compound	symmetry	functional	energy of formation [eV per atom]
ScRu6P4	P-6m2, No. 187	r²SCAN	-0.80
TiCd	P4/nmm, No. 129	r²SCAN	-0.07
Sr2Pt4As3	I-4m2, No. 119	r²SCAN	-0.91
Be2SnPbAs4	I-4, No. 82	PBEsol	-0.08